Simulation summary

amorphous Si–N (55 at.% Si and 45 at.% N, 2.652 g/cc) was studied in r²SCAN (remark: a learned potential made the glass), where its static dielectric constant equals 11.470. Within r²SCAN, amorphous B0.44Si0.34Na0.22O1.45 (remark: a learned potential made the glass) is found to have a static dielectric constant of 4.535. Within r²SCAN, amorphous Ge0.29Te0.33Se0.38 (remark: a learned potential made the glass) is found to have a static dielectric constant of 13.879. Within r²SCAN, amorphous Zn0.78Sn0.22Ox (remark: a learned potential made the glass) is found to have a static dielectric constant of 13.7.